| compound | space group | case | method | remark | result |
|---|---|---|---|---|---|
| monoclinic HfO2 | P21/c | S on O's site next to Zr on Hf's site | HSE | S_O–Zr_Hf(+6) has rearranged away from the named sites; S_O–Zr_Hf(+6) may not be converged; the host may rearrange around S_O(+6); S_O(+6) may not be converged | pair binding energy for (S_{O}–Zr_{Hf})[6+] from S_{O}[6+] + Zr_{Hf}[0] (energy cost of separating the pair) -0.20 eV |
| cubic Sc₂O₃ | Ia-3, cubic | magnesium-on-scandium substitution paired with a vacant scandium site (Mg_{Sc}–Va_{Sc}) | HSE | - | pair binding energy for (Mg_{Sc}–Va_{Sc})[−] from Mg_{Sc}[−] + Va_{Sc}[0] (energy cost of separating the pair) 0.32 eV |
| cubic InP | F-43m, cubic | cadmium-on-indium substitution paired with a nitrogen-on-phosphorus substitution (Cd_{In}–N_{P}) | HSE | - | pair binding energy for (Cd_{In}–N_{P})[−] from Cd_{In}[−] + N_{P}[0] (energy cost of separating the pair) 0.11 eV |
| monoclinic ZrO2 | P21/c | Sc on Zr's site next to interstitial F | PBE0 | Sc_Zr–F_i can rearrange into a lower defect; F_i can rearrange into a lower defect | pair binding energy for (Sc_{Zr}–Fᵢ)[2−] from Sc_{Zr}[−] + Fᵢ[−] (energy cost of separating the pair) -0.08 eV |
| diamond cubic Si | Fd-3m, cubic | nitrogen-vacancy complex (N_{Si}–Va_{Si}) | HSE | the host may rearrange around v_Si(-2) | pair binding energy for Fermi level at the conduction band minimum (energy cost of separating the pair) 1.98 eV |
| zinc-blende CdTe | - | gallium-on-cadmium substitution paired with an interstitial hydrogen atom (Ga_{Cd}–Hᵢ) | r²SCAN | - | pair binding energy for (Ga_{Cd}–Hᵢ)[2+] from Ga_{Cd}[+] + Hᵢ[+] (energy cost of separating the pair) -0.33 eV; pair binding energy for (Ga_{Cd}–Hᵢ)[0] from Ga_{Cd}[+] + Hᵢ[−] (energy cost of separating the pair) 1.09 eV |
| theta-Al2O3 | C2/m | N on O's site next to a vacancy of Al | r²SCAN | N_O–v_Al(-3) may not be converged; N_O–v_Al can rearrange into a lower defect; v_Al(-3) may not be converged | pair binding energy for (N_{O}–Va_{Al})[3−] from N_{O}[0] + Va_{Al}[3−] (energy cost of separating the pair) -0.07 eV |
| InGaZnO₄ | P2/m, monoclinic | hafnium-on-indium substitution paired with a tungsten-on-indium substitution (Hf_{In}–W_{In}), chemically ordered alloy | HSE | Hf_In–W_In(+4) may not be converged; W_In(+3) may not be converged | pair binding energy for (Hf_{In}–W_{In})[4+] from Hf_{In}[+] + W_{In}[3+] (energy cost of separating the pair) -0.53 eV |